| Compound | Symmetry | Functional | Remark | Result |
|---|---|---|---|---|
| K3Fe3Cl13 | P2 | r²SCAN+rVV10 | the magnetic order is undecided | largest site-resolved magnetic moment 3.81 μ_B; Js 0.09 T; magnetic energy difference ΔE = E_other − EFM (lowest-energy other order) -3 meV per magnetic atom |
| H7KV2 | Amm2, #38 | r2SCAN | - | largest site-resolved magnetic moment 1.16 μ_B; Js 0.00 T; magnetic energy difference ΔE = E_other − EFM (lowest-energy other order) -243 meV per magnetic atom |
| Cs2Ti3Te6 | P-31m | r2SCAN | the magnetic order is undecided | largest site-resolved magnetic moment 0.72 μ_B; Js 0.06 T; magnitude of the spin polarisation P at the Fermi energy 98 %; magnetic energy difference ΔE = E_other − EFM (lowest-energy other order) 0.0 meV per magnetic atom |
| Li3MoF6 | P21/c | r²SCAN+U | the magnetic order is undecided | largest site-resolved magnetic moment 1.74 μ_B; Js 0.33 T; magnetic energy difference ΔE = E_other − EFM (lowest-energy other order) 0.0 meV per magnetic atom |
| HgCdCoWO6 | P1 | r²SCAN+U | - | largest site-resolved magnetic moment 2.91 μ_B; Js 0.00 T; magnetic energy difference ΔE = E_other − EFM (lowest-energy other order) -56 meV per magnetic atom |
| GdN2Nb | P63/mmc, #194 | r2SCAN | - | largest site-resolved magnetic moment 6.87 μ_B; Js 1.64 T; magnitude of the spin polarisation P at the Fermi energy 100 %; magnetic energy difference ΔE = E_other − EFM (lowest-energy other order) 1 meV per magnetic atom |
| Ca4Fe3O9 | Cm, #8 | r2SCAN | - | largest site-resolved magnetic moment 3.62 μ_B; Js 0.00 T; magnitude of the spin polarisation P at the Fermi energy 10 %; magnetic energy difference ΔE = E_other − EFM (lowest-energy other order) -91 meV per magnetic atom |
| Er6MgPb | Fm-3m, #225 | r2SCAN | 4f moments left out | largest site-resolved magnetic moment 0.23 μ_B; Js 0.11 T; magnitude of the spin polarisation P at the Fermi energy 4 %; magnetic energy difference ΔE = E_other − EFM (lowest-energy other order) 6 meV per magnetic atom |
| LaSi2Y | I41md, #109 | r2SCAN | - | largest site-resolved magnetic moment 0.09 μ_B; Js 0.06 T; magnitude of the spin polarisation P at the Fermi energy 12 %; magnetic energy difference ΔE = E_other − EFM (lowest-energy other order) 6 meV per magnetic atom |
| CoRbS2 | Cmcm, #63 | r2SCAN | - | largest site-resolved magnetic moment 2.16 μ_B; Js 0.00 T; magnetic energy difference ΔE = E_other − EFM (lowest-energy other order) -334 meV per magnetic atom |
| F4MoNa | I41md, #109 | r2SCAN | - | largest site-resolved magnetic moment 1.61 μ_B; Js 0.00 T; magnetic energy difference ΔE = E_other − EFM (lowest-energy other order) -16 meV per magnetic atom |
| F4TiTl | Imma, #74 | r2SCAN | - | largest site-resolved magnetic moment 0.68 μ_B; Js 0.00 T; magnetic energy difference ΔE = E_other − EFM (lowest-energy other order) -18 meV per magnetic atom |
| Y2NiSi2 | C2/m | r2SCAN | - | largest site-resolved magnetic moment 0.18 μ_B; Js 0.08 T; magnitude of the spin polarisation P at the Fermi energy 35 %; magnetic energy difference ΔE = E_other − EFM (lowest-energy other order) 3.3 meV per magnetic atom |
| Cl3LiTi | C222, #21 | r²SCAN+U+rVV10 | - | largest site-resolved magnetic moment 1.55 μ_B; Js 0.00 T; magnetic energy difference ΔE = E_other − EFM (lowest-energy other order) -21 meV per magnetic atom |
| layered double perovskite Bi2Cl12Cs4Mn | - | r²SCAN+U+rVV10 | the magnetic order is undecided | largest site-resolved magnetic moment 4.45 μ_B; Js 0.00 T; magnetic energy difference ΔE = E_other − EFM (lowest-energy other order) 0.0 meV per magnetic atom |
| FeMnPt2Sb2 | P-4m2, #115 | r2SCAN | - | largest site-resolved magnetic moment 4.26 μ_B; Js 0.85 T; magnitude of the spin polarisation P at the Fermi energy 31 %; magnetic energy difference ΔE = E_other − EFM (lowest-energy other order) 17 meV per magnetic atom |
| BBeLa | P-6m2, #187 | r2SCAN | - | largest site-resolved magnetic moment 0.15 μ_B; Js 0.04 T; magnitude of the spin polarisation P at the Fermi energy 47 %; magnetic energy difference ΔE = E_other − EFM (lowest-energy other order) 27 meV per magnetic atom |
| Sb3SiU4Zr | P-6c2, #188 | PBE | - | largest site-resolved magnetic moment 2.37 μ_B; Js 0.00 T; magnitude of the spin polarisation P at the Fermi energy 0.0 %; magnetic energy difference ΔE = E_other − EFM (lowest-energy other order) -11 meV per magnetic atom |
| Al3Gd2Ge4 | Cmce, #64 | r2SCAN | the magnetic order is undecided | largest site-resolved magnetic moment 7.09 μ_B; Js 0.00 T; magnitude of the spin polarisation P at the Fermi energy 0.0 %; magnetic energy difference ΔE = E_other − EFM (lowest-energy other order) 0.0 meV per magnetic atom |
| Mg2ZrTl | P4/mmm | r2SCAN | the magnetic order is undecided | largest site-resolved magnetic moment 0.31 μ_B; Js 0.00 T; magnitude of the spin polarisation P at the Fermi energy 0.0 %; magnetic energy difference ΔE = E_other − EFM (lowest-energy other order) -1 meV per magnetic atom |
| F6K2MoNa | Fm-3m, #225 | r2SCAN | - | largest site-resolved magnetic moment 1.69 μ_B; Js 0.00 T; magnetic energy difference ΔE = E_other − EFM (lowest-energy other order) -1 meV per magnetic atom |
| BaZnIn | P63/mmc | r2SCAN | - | largest site-resolved magnetic moment 0.09 μ_B; Js 0.07 T; magnitude of the spin polarisation P at the Fermi energy 27 %; magnetic energy difference ΔE = E_other − EFM (lowest-energy other order) 25 meV per magnetic atom |
| Al9Hf4Lu4Ni2 | P-6m2, #187 | r2SCAN | - | largest site-resolved magnetic moment 0.14 μ_B; Js 0.02 T; magnitude of the spin polarisation P at the Fermi energy 10 %; magnetic energy difference ΔE = E_other − EFM (lowest-energy other order) 1 meV per magnetic atom |
| H3MnNO | P21/m, #11 | r²SCAN+rVV10 | - | largest site-resolved magnetic moment 3.83 μ_B; Js 0.00 T; magnetic energy difference ΔE = E_other − EFM (lowest-energy other order) -133.6 meV per magnetic atom |